DFT results

[GGA-PBEsol] trigonal Pt2Al3 (P-3m1), +1.5% biaxial strain parallel to (0001): E(ε) − E(0) = 6.686 meV per atom, average in-plane stress (σ_xx + σ_yy)/2 (tensile > 0) = 4.484 GPa
[PET-MAD-S 1.6 (machine-learned potential)] rhombohedral CaCN2 (R-3m), +1.5% biaxial strain parallel to (0001): E(ε) − E(0) = 1.875 meV per atom, average in-plane stress (σ_xx + σ_yy)/2 (tensile > 0) = 1.308 GPa